Within r2SCAN, LiMgAlH6 [P321] is found to have an electron effective mass mn* (density of states) of 0.43 m0, a NC (300 K) of 7.2e+18 per cm³, a spacing of the two lowest CBs of 1.17 eV, a hole eff. mass of 1.7 m0, a mdh* of 4.8 m0 and a NV (300 K) of 2.7e+20 per cm³.
Sc4CS [C2/m] was studied in r2SCAN, where its shortest Sc–C distance equals 2.28 Å and its shortest Sc–S distance equals 2.51 Å.
Fe2Rb2I7 [Cm] was studied in r2SCAN+U+rVV10, where its opposite-spin valence band edge below the VBM equals 0.22 eV and its CBM offset between the two spin channels equals 2.72 eV.
Within AM05, L12-ordered Pt3Cr is found to have an average DOS within approximately ±0.2 eV of the Fermi level of 1.208 states/eV per atom, a Fermi velocity averaged over the Fermi surface of 3.223 10⁵ m/s, a spin polarisation in the vicinity of the Fermi level of 56.98 % and a largest local magnetic moment (spin contribution) of 2.589 μB. Experimentally, it has an ordered moment of 2.22 μB (for Cr, 300 K, ordered alloy).
AlZnAg2La4 [R-3m] was studied in r2SCAN, where its 450 nm reflectance equals 55 %, its 550 nm reflectance equals 55 %, its 633 nm reflectance equals 55 % and its 650 nm reflectance equals 55 %.
The (0001) surface plane of GaZr3C2 [P6_3/mmc] was studied in r2SCAN, where its meta-GGA (r2SCAN) adsorption energy for *H equals -1.46 eV.
Within r2SCAN+rVV10, Ta3SeI4Br3 [P3m1] is found to have an energy above the hull (EAH) of 0.0 meV per atom, an atomisation energy per atom of 4.27 eV atom⁻¹, a calculated density of 7.16 g/cm^3 and a formation energy with SOC of -0.801 eV atom⁻¹.
Within r2SCAN+rVV10, Ba3GeS5 [Pnma] is found to have a stiffness matrix element C11 of 70.7 GPa, a stiffness matrix element C12 of 27.8 GPa, a stiffness matrix element C13 of 23.8 GPa, a stiffness matrix element C22 of 97.9 GPa, a stiffness matrix element C23 of 33.2 GPa and a stiffness matrix element C33 of 68.0 GPa.
Within PET-OMAD-S (machine-learned potential), Ga2Ir [Fm-3m] is found to have a longitudinal sound velocity vl (polycrystalline) of 4.055 km/s, an aggregate shear-wave velocity VS of 1.673 km/s and a θD from elastic constants of 219.3 K.
An Al-on-Si substitution (Al_Si) in MgCaSi2O6 [C2/c] was studied in HSE06, where its ε(−/0) − Ev equals 1.55 eV and its Ec − ε(−/0) equals 4.95 eV.
Within r2SCAN, ZrAgZn [P4/nmm] is found to have a calculated density of 8.19 g/cm^3, an energy above the convex hull of competing phases of 111 meV per atom, an atomisation energy per atom of 3.46 eV atom⁻¹ and a Fermi-level density of states of 0.76 per eV per atom.
In substituting for Nb in FeNbF6 [Fm-3m] (1 in 4) was studied in r2SCAN (remark: doubtful: the run may have ended in a false, metastable or unconverged electronic or spin state), where its average DOS within approximately ±0.4 eV of the Fermi level equals 0.342 states/eV per atom and its spin polarisation in the vicinity of the Fermi level equals -99.71 %.
Within r2SCAN, Tl2B4O7 [P-1] is found to have a 6s-projected electron count per Tl site in the occupied bands of 1.8, a Tl 6s-band center vs. VBM (occupied states) of -2.82 eV, a 6p-projected electron count per Tl site in the occupied bands of 0.6, a Tl 6p-band center vs. VBM (occupied states) of -2.59 eV, a 2p-projected electron count per B site in the occupied bands of 1.1 and a B 2p-band center vs. VBM (occupied states) of -5.68 eV.
Within DD-RSH-CAM, Br on S's site in Tl4SiS4 [Cc] (site 4a at 0.35 0.35 0.63) is found to have an ε(−/+) − Ev of 2.03 eV and an Ec − ε(−/+) of 0.64 eV.
An O-on-Se substitution (O_Se) in Sn2P2Se6 [P2_1/c] (Wyckoff position 4e at (0.1, 0.19, 0.94)) was studied in HSE06, where its ε(2−/0) − Ev equals 1.55 eV and its Ec − ε(2−/0) equals 0.16 eV.
Holes in CaYBiSe4 [P2/m] was studied in HSE06 + spin-orbit coupling, where its maximum power factor per unit relaxation time (PF/τ) at 300 K equals 23 ×10¹⁰ W/(m K² s), its maximum power factor per unit relaxation time (PF/τ) at 600 K equals 48 ×10¹⁰ W/(m K² s) and its maximum power factor per unit relaxation time (PF/τ) at 900 K equals 60 ×10¹⁰ W/(m K² s).